DFT results

CuMg2V2O8 [P21/c] by r2SCAN+U => MFP above which phonons contribute half of κL at 300 K from the Boltzmann transport equation with r²SCAN+U 56.2 nm, r2SCAN+U BTE 4ph share of heat-carrying phonon scattering at T = 300 K 7.0 %, increase in κL for isotopically pure versus natural material at 300 K in r2SCAN+U 0.5 %
cobalt(II) aluminate (CoAl2O4) [Fd-3m] by r2SCAN+U => MFP above which phonons contribute half of κL at 300 K from the Boltzmann transport equation with r²SCAN+U 89.8 nm, r2SCAN+U BTE 4ph share of heat-carrying phonon scattering at T = 300 K 2.7 %
MgNiTiO(PO4)2 [Pnma] by r2SCAN+U => MFP above which phonons contribute half of κL at 300 K from the Boltzmann transport equation with r²SCAN+U 6.1 nm, r2SCAN+U BTE 4ph share of heat-carrying phonon scattering at T = 300 K 18.1 %